{"formula": "La2GaTe", "sg": "P4/mmm", "xc": "PET-OMat-S (machine-learned potential)", "volume of the unit cell [Å³]": 131.3, "number of formula units Z": 1, "volume per atom [Å³]": 32.82}
{"formula": "NiGa", "sg": "P213", "xc": "r2SCAN", "volume of the unit cell (8 atoms) [Å³]": 97.84}
{"formula": "Na2ZnSnSeS3", "sg": "Cm", "xc": "PET-OMat-S (machine-learned potential)", "volume of the unit cell [Å³]": 424.1, "number of atoms in the cell": 16}
{"formula": "Ga3AlPSb3", "sg": "Pmm2", "xc": "r2SCAN", "volume of the unit cell [Å³]": 212.8, "number of atoms in the cell": 8}
{"formula": "Sc2ZnSi", "sg": "P4/mmm", "xc": "PBEsol", "volume of the unit cell (4 atoms) [Å³]": 70.25, "volume per atom [Å³]": 17.56}
{"formula": "Cs3BAs2", "sg": "C2/c", "xc": "PBE", "volume of the unit cell [Å³]": 977.0, "number of atoms in the cell": 24}
{"formula": "Ni3IrGa", "sg": "P21/c", "xc": "r2SCAN", "volume of the unit cell (Z = 4) [Å³]": 239.0, "volume per atom [Å³]": 11.95}
{"formula": "CeZnGe", "sg": "P63/mmc", "xc": "r2SCAN", "volume of the unit cell [Å³]": 267.5, "number of formula units Z": 4, "volume per atom [Å³]": 22.29}